Task: estimate the PBEsol result for TaTi2B6 (space group R-3m).
Answer: mean linear thermal expansion coefficient at 300 K 4.756 10⁻⁶/K, mean Grüneisen parameter at 300 K 1.382, heat capacity at constant pressure at 300 K 137.25 J/(mol K) and entropy at 298.15 K 97.65 J/(mol K)

Q: What does PBEsol give for half-Heusler ZnLiAs?
A: The mean linear thermal expansion coefficient at 300 K is 16.38 10⁻⁶/K, the mean Grüneisen parameter at 300 K is 1.344, the heat capacity at constant pressure at 300 K is 69.24 J/(mol K) and the entropy at 298.15 K is 89.25 J/(mol K).